AMSET without the carriers' screening of phonons (r²SCAN's bands fitted to HSE06's, with spin-orbit coupling) predicts that Zn3SeS2 (Cc) has a μp at 900 K from AMSET of 6 cm2/V·s, a peak thermoelectric power factor (PF) for holes calculated with AMSET at 900 K of 15.7 μW/(cm K²), a p-type Seebeck coefficient S (10¹⁹ cm⁻³, 900 K, AMSET) of 510 μV K⁻¹, a peak p-type ZT at 900 K with an assumed lattice thermal conductivity of 0.80, a μh (AMSET, 900 K, second-best axis) of 6 cm2/V·s and a polar optical phonon scattering rate of holes in the pure crystal at 900 K of 277.0 per ps. AMSET without the carriers' screening of phonons (r²SCAN's bands fitted to HSE06's, with spin-orbit coupling) gives tetragonal HgMg3Te4 (I-42m, no. 121) (temperature: 900, bands: hse06, carriers: holes, doping: 19) a μp at 900 K from AMSET of 6 cm2/V·s, a μh (AMSET, 900 K, second-best axis) of 6 cm2/V·s, a POP share of the total hole scattering rate at 900 K (pure crystal) of 94 %, a polar optical phonon scattering rate of holes in the pure crystal at 900 K of 326.5 per ps, a μh (p = 10¹⁹ cm⁻³, 900 K, AMSET) of 5 cm2/V·s and an AMSET electrical conductivity at 900 K for a hole concentration of 10¹⁹ cm⁻³ of 9 S/cm.